First-principles data

Compound  Space group  Case  Theory  Result
ordered RhSb0.5As0.5  Pmc2_1, no. 26  -  DFT-r2SCAN  4s orbital population per As atom (occupied states) 1.7; band center ε_4s − E_F of occupied As states -12.08 eV; 4p orbital population per As atom (occupied states) 3.3; band center ε_4p − E_F of occupied As states -4.66 eV
BaLaF5  C2/c, no. 15  -  DFT-r2SCAN  bulk modulus K 65 GPa
Sn3Se4  R-3m, no. 166  at a temperature of 300 K  r2SCAN+rVV10  third-order force as a percentage of the second-order force for classical thermal displacements 24; 100 × τ_4ph⁻¹/τ_total⁻¹ for heat-carrying modes 8; 100 × κ_C/(κ_P + κ_C) 6
AgNiTe4  P2/m  -  r2SCAN+rVV10  unscreened free-carrier plasma energy ħω_p 4.59 eV; minimum unscreened plasma energy over polarizations 3.58 eV; lowest plasmon energy 17.12 eV; LSPR quality factor −ε′/ε″ (λ = 633 nm) 0.83; absorptance averaged over the solar spectrum in the opaque limit 29 %; fraction of daylight transmitted by a 10-nm-thick film 24 %